Calculations on BaSI (space group C2/m) with r2SCAN+rVV10 yield a nearest neighbours (S–S) of 2.10 Å, a nearest neighbours (Ba–S) of 3.12 Å and a nearest neighbours (Ba–I) of 3.45 Å.
With r2SCAN, we obtain for Fe8 Ru1 S8 (space group Fm$\bar{3}$m, No. 225) a nearest neighbours (Fe–S) of 2.26 Å and a nearest neighbours (Ru–S) of 2.43 Å.